| formula | space group | case | functional | remark | result |
|---|---|---|---|---|---|
| N1 O1 S2 Y3 | C2/m | antisite N on the S sublattice (N_{S}), site 4i at 0.22 0 0.15 | r²SCAN with HSE06 band edges | - | emission width at 300 K (electron capture at charge 0) 0.48 eV |
| yavapaiite-type BaGe(PO4)2 | - | N replacing O (N_{O}), site 8j at 0.02 0.25 0.32 | r²SCAN with HSE06 band edges | further charges may be stable | emission width at 300 K (electron capture at charge 0) 0.84 eV |
| 1T-ZrS2 | P-3m1 | Ta on Zr's site | HSE06 | - | emission width at 300 K (hole capture at charge 0) 0.31 eV |
| epsilon-MoO3 | - | Nb replacing Mo (Nb_{Mo}) | r²SCAN+rVV10 with HSE06 band edges | - | emission width at 300 K (electron capture at charge 0) 0.72 eV |
| As2 Mg1 | I4122 | O replacing As (O_{As}) | r²SCAN with HSE06 band edges | - | emission width at 300 K (electron capture at charge 0) 0.29 eV |
| Cu1 F1 S1 Sr1 | P4/nmm | vacancy on the F sublattice (V_{F}) | r²SCAN with HSE06 band edges | - | emission width at 300 K (hole capture at charge 0) 0.49 eV |
| M-fergusonite LuNbO4 | - | vacancy on the O sublattice (V_{O}), site 8f at 0.25 0.03 0.79 | r²SCAN with HSE06 band edges | - | emission width at 300 K (hole capture at charge +1) 0.65 eV |
| 2H-MoSeS | P63mc | Mo vacancy | r²SCAN+rVV10 with HSE06 band edges | - | emission width at 300 K (hole capture at charge -2) 0.16 eV |
| Te4O9 | R-3 | Cl on O's site, site 18f at 0.03 0.18 0.9 | r²SCAN+rVV10 with HSE06 band edges | - | emission width at 300 K (hole capture at charge -1) 0.60 eV |
| BaHfSi3O9 | P-6c2 | Hf on Si's site | r²SCAN with HSE06 band edges | - | emission width at 300 K (electron capture at charge +1) 0.80 eV |
| 2H-MoS2 | - | interstitial Ni (Ni_{i}) | HSE06 | further charges may be stable | emission width at 300 K (electron capture at charge +1) 0.23 eV |
| cubic diamond (C) | - | interstitial Mg (Mg_{i}) | DD-RSH-CAM | further charges may be stable | emission width at 300 K (electron capture at charge +2) 0.70 eV |